Simulation summary

MnNi3S4 in P-43m was studied in PBEsol+DMFT, where its Sommerfeld constant equals 9.504 mJ/(mol K²).